DFT results

PBEsol predicts that ZnI₂O₆ (space group #4) has a volume of the unit cell (Z = 2) of 256.2 Å³.
HSE06+D3(BJ) predicts that HfWS₃Se (space group #160) has a cell volume V (hexagonal axes, 18 atoms) of 345.7 Å³.
PBEsol gives rocksalt LaAs a cell volume (8 atoms) of 228.2 Å³.
PET-OMat-S (machine-learned potential) predicts that Pt₅Ag₄ (space group #139) has a unit cell volume of 294.2 Å³ and a number of formula units Z of 2.
vdW-DF3-opt2 gives NaAu3ZrTe4 (space group Ima2) a unit cell volume of 1094 Å³ and a number of formula units Z of 4.
r2SCAN+D3(BJ) predicts that NbWS₄ (space group #10) has a conventional cell volume (6 atoms) of 112.5 Å³.
r2SCAN+D3(BJ) predicts that In2TeSe (space group P-6m2) has a volume of the unit cell of 525.2 Å³ and a number of formula units Z of 4.
r2SCAN gives Hg₃MnTe₄ (space group #215) a volume of the conventional unit cell of 275.7 Å³, a number of atoms in the cell of 8 and a volume per atom of 34.46 Å³.
r2SCAN+rVV10 gives Cs2AgPuBr6 (space group P-3m1) a volume of the conventional unit cell of 349.4 Å³ and a number of formula units Z of 1.
MACE-MPA-0 (machine-learned potential) predicts that HfPdPtAl (space group #216) has a unit-cell volume of 265.9 Å³ and a number of atoms in the cell of 16.
r2SCAN predicts that KNaCaLu₄O₈ (space group #11) has a unit-cell volume (30 atoms) of 460.8 Å³.
HSE06 predicts that Mg₂Cd₂S₃Se (space group #8) has a volume of the conventional unit cell of 398.4 Å³ and a number of formula units Z of 2.
PBE predicts that FeCuB (space group #43) has a unit cell volume (48 atoms) of 478.6 Å³ and a volume per atom of 9.970 Å³.
r2SCAN gives body-centered cubic Ba a unit cell volume (2 atoms) of 130.3 Å³ and a volume per atom of 65.13 Å³.
optB88-vdW predicts that rocksalt AgBr (space group #225) has a unit cell volume of 198.2 Å³ and a number of atoms in the cell of 8.
r2SCAN+rVV10 gives ZnSnAs₂ (space group #115) a volume of the unit cell (4 atoms) of 99.76 Å³ and a volume per atom of 24.94 Å³.
rev-vdW-DF2 gives InB2N3 (space group P63/mcm) a cell volume (12 atoms) of 146.2 Å³.
r2SCAN predicts that NaCl-type AlAs has a unit cell volume (8 atoms) of 146.1 Å³.
r2SCAN gives Ba₂PdO₂Cl₂ (space group #139) a cell volume V (14 atoms) of 290.5 Å³.
PET-OMAD-S+D3(BJ) (machine-learned potential) predicts that Zn₅Se₄Te (space group #119) has a cell volume V of 453.7 Å³, a number of formula units Z of 2 and a volume per atom of 22.69 Å³.
rev-vdW-DF2 gives rocksalt ZrN (space group #225) a volume of the unit cell (8 atoms) of 97.05 Å³.
r2SCAN+U predicts that NaV(HAsO₄)(AsO₄) (space group #7) has a volume of the unit cell (Z = 2) of 303.7 Å³.
r2SCAN predicts that Sb₄Si₃S₁₂ (space group #146) has a unit cell volume (hexagonal axes) of 2094 Å³ and a number of formula units Z of 3.
PBEsol predicts that Sr₄SSe₃ (space group #47) has a volume of the conventional unit cell of 231.6 Å³ and a number of formula units Z of 1.
PBE gives ScGaO₃ (space group #161) a conventional cell volume (hexagonal axes, Z = 6) of 330.7 Å³.
r2SCAN predicts that Fe₃BeSi₃ (space group #107) has a conventional cell volume of 137.9 Å³ and a number of formula units Z of 2.
LDA predicts that Ba₂NiH₆ (space group #225) has a unit cell volume of 453.2 Å³, a number of atoms in the cell of 36 and a volume per atom of 12.59 Å³.
r2SCAN+rVV10 predicts that Ga2TiS5 (space group P-3m1) has a cell volume V of 153.6 Å³, a number of formula units Z of 1 and a volume per atom of 19.20 Å³.
GAM predicts that ZrTaSi (space group #139) has a cell volume V (Z = 4) of 210.0 Å³.
PBE predicts that Ho₄MnS₇ (space group #8) has a cell volume (24 atoms) of 521.0 Å³.
MS2 predicts that TlYbS2 (space group P63/mmc) has a cell volume (8 atoms) of 197.6 Å³.
PET-OMat-S (machine-learned potential) gives PtFeNi6 (space group Fm-3m) a unit cell volume (Z = 4) of 371.7 Å³.